* LiNbO3-type ZnGeO3 (space group No. 161): N12 ⟨ε∞⟩ 4.433, n_avg (long-wavelength limit, mean over directions) 2.105, birefringence (ne − no) -0.017
* Fe2Rh6Ir (space group No. 12): r²SCAN ⟨q_Bader⟩(Fe) 0.67 e, ⟨q_Bader⟩(Rh) -0.20 e, ⟨q_Bader⟩(Ir) -0.16 e
* Cu2HgGeSeS3 (space group No. 8): r²SCAN K0 73 GPa
* amorphous Zn16.1Si11W7.3In2.2O63.4: r²SCAN (remark: a learned potential made the glass) εs 9.65